DFT results

crystalline TaAlN2/Al2O3, interfacial oxygen 4.5 nm⁻²
functional: DFT (r2SCAN)
remark: a learned potential made the glass; this method failed its lab check
gate electrode EWF: 4.047 eV

crystalline Ni/ZrO2, interfacial oxygen 4.5 nm⁻²
functional: DFT (r2SCAN)
remark: a learned potential made the glass; this method failed its lab check
gate electrode EWF: 5.207 eV

crystalline WAlC2/ZrO2, interfacial oxygen 7 nm⁻²
functional: DFT (r2SCAN)
remark: a learned potential made the glass; this method failed its lab check
gate electrode EWF: 3.840 eV